compound  space group  theory  result
Cd2OS  Cmc21  r²SCAN  average electronic permittivity εel 6.38
chalcopyrite zinc tin nitride  -  r²SCAN  average electronic permittivity εel 8.26
monoclinic ordered AuBSe₀.₅S₁.₅  C2  r²SCAN  average electronic permittivity εel 9.44
M'-type yttrium orthotantalate  -  r²SCAN  average electronic permittivity εel 4.30; ⟨ε_static⟩ 15.6; average polar phonon energy 74 meV; average phonon energy 46 meV
monoclinic AgMg₂InSe₄  Cm  r²SCAN+rVV10 and r²SCAN  average electronic permittivity εel 5.92
BaAg2TiS4  I222  r²SCAN  average electronic permittivity εel 7.19